Simulation summary

In3MoO6 (space group R3), start: HSE06
functional: DFT (HSE06)
E_g (HSE06 starting point for G₀W₀): 0.94 eV